Crystal, Symmetry, Functional, Result
Na2HfSi2O7, P-1, r²SCAN, conventional cell volume (24 atoms) 296.9 Å³
tetragonal YZrTaO₆, P4₂nm, GGA-PBEsol, cell volume V (Z = 2) 232.5 Å³
Ti2Rh, Cmcm, r²SCAN, conventional cell volume (Z = 4) 182.6 Å³
cubic Li₂MnSn, F4̄3m, r²SCAN, volume of the unit cell 281.1 Å³; number of atoms in the cell 16; volume per atom 17.57 Å³
LiBePO4, Pc, r²SCAN, cell volume (14 atoms) 138.2 Å³
orthorhombic PuICl₂, Cmcm, r²SCAN+rVV10, volume of the conventional unit cell 435.2 Å³; number of formula units Z 4
FrCrSe2, R-3m, AM05+U, cell volume (hexagonal axes) 324.4 Å³; number of atoms in the cell 12; volume per atom 27.03 Å³
Mn3Rh2Al3, P-6m2, SevenNet-0 (machine-learned potential), volume of the conventional unit cell 123.3 Å³; number of atoms in the cell 8
cubic CaGdAl₄, F4̄3m, r²SCAN, volume of the unit cell (24 atoms) 496.6 Å³
orthorhombic NaAl(CN₂)₂, Pnma, r²SCAN+rVV10, cell volume V 395.5 Å³; number of atoms in the cell 32; volume per atom 12.36 Å³
orthorhombic Pb₅S₃Se₂, Immm, GGA-PBEsol, unit cell volume 535.7 Å³; number of atoms in the cell 20
monoclinic Zr₂Mo₂Si, P2₁/m, r²SCAN, cell volume V 354.2 Å³; number of atoms in the cell 20; volume per atom 17.71 Å³
CsYIn2Br6, R3, r²SCAN, volume of the conventional unit cell (hexagonal axes) 1237 Å³; number of formula units Z 3
wurtzite-derived Mg₂SbN₃, Cmc2₁, HSE, unit cell volume 322.2 Å³; number of formula units Z 4
BiSeBr, P63mc, HSE06+D3, conventional cell volume (6 atoms) 194.7 Å³
monoclinic In₂Al₂As₃Bi, Pm, PET-MAD-S 1.6 (machine-learned potential), unit-cell volume 222.1 Å³; number of formula units Z 1
Sr2CuSb, Fm-3m, r²SCANh, unit-cell volume 483.2 Å³; number of formula units Z 4
hexagonal YInCO, P6₃mc, HSE, volume of the conventional unit cell (Z = 2) 124.3 Å³
trigonal TeAsI, P3m1, PET-MAD-S 1.6+D3(BJ) (machine-learned potential), volume of the unit cell 95.98 Å³; number of atoms in the cell 3
stannite copper cadmium tin sulphide, I4̄2m, r²SCAN, cell volume 339.3 Å³; number of atoms in the cell 16
monoclinic CdHfNbC, P2/m, MACE-MPA-0 (machine-learned potential), unit cell volume (8 atoms) 136.1 Å³
tetragonal La₂Pd₅Ge, I4mm, r²SCAN, cell volume V (Z = 2) 324.5 Å³
tetragonal HfCoGe₂, P4/nmm, GGA-PBEsol, cell volume V 122.5 Å³; number of atoms in the cell 8
orthorhombic NbWGe₂Si₂, Amm2, GGA-PBE, unit cell volume (Z = 2) 180.7 Å³; volume per atom 15.06 Å³